Simulation summary

CsAgHfTe₂S (space group P2₁/m) | r2SCAN+rVV10 | unit cell volume (12 atoms) 360.8 Å³
NiAuSn₂ (space group P3̄m1) | r2SCAN | unit-cell volume 78.14 Å³ | number of atoms in the cell 4
Lu2IrGe2 (space group C2/m) | r2SCAN | unit cell volume (Z = 4) 390.6 Å³
TaNi9As2 (space group P4/mmm) | r2SCAN | conventional cell volume 138.5 Å³ | number of atoms in the cell 12
YAuSn2S4 (space group P2/m) | SevenNet-l3i5 (machine-learned potential) | unit cell volume (8 atoms) 186.3 Å³
NbPdGe (space group P-62m) | PBEsol | cell volume (Z = 3) 140.3 Å³ | volume per atom 15.58 Å³
CuScSe₂ (space group P3m1) | r2SCAN | cell volume V 84.02 Å³ | number of formula units Z 1
δ-Pd₂Al₃ (space group P3̄m1) | MACE-MPA-0 (machine-learned potential) | conventional cell volume 80.92 Å³ | number of atoms in the cell 5